Simulation summary

[DFT-r2SCAN] orthorhombic NiZnGa in Pnma: net moment = 0.00 μB/formula unit
[DFT-PBE] YRh5 in F-43m: net moment = 0.00 μB/formula unit
[HSE12] CoPd2Ni2 in I4mm (remark: another spin order may be lower): net moment = 4.97 μB/formula unit
[vdW-DF-cx] rhombohedral Fe2RuNi in R-3m (remark: another spin order may be lower): net moment = 4.67 μB/formula unit
[r2SCAN+rVV10] orthorhombic Sc2ZrN2 in Immm: net moment = 0.00 μB/formula unit
[DFT-PBEsol] orthorhombic Pr2Zn2Al4SiGe in Amm2 (remark: another spin order may be lower): net moment = 4.66 μB/formula unit
[r2SCAN+rVV10] trigonal La5Th8PuAm in P3m1 (remark: the magnetic order is undecided): net moment = 0.00 μB/formula unit
[DFT-PBEsol] tetragonal GdAg2 in I4/mmm (remark: in its own antiferromagnetic order): net moment = 0.00 μB/formula unit
[DFT-PBEsol] trigonal BiNiPd2Te3 in P3m1: net moment = 0.00 μB/formula unit
[N12] monoclinic Co2Fe3 in C2/m (remark: another spin order may be lower): net moment = 10.82 μB/formula unit
[DFT-r2SCAN] Zr9O2N4 in C2/m: net moment = 0.00 μB/formula unit
[DFT-r2SCAN] YCoB4 in Pbam: net moment = 0.00 μB/formula unit
[DFT-r2SCAN] hexagonal YCo3Zn2 in P6/mmm: net moment = 4.12 μB/formula unit
[r2SCANh] trigonal zinc tantalate in P321: net moment = 0.00 μB/formula unit
[r2SCAN+rVV10] rhombohedral NaLiB2O4 in R3: net moment = 0.00 μB/formula unit
[DFT-r2SCAN] tetragonal Ba2RuO5 in I4mm: net moment = 0.00 μB/formula unit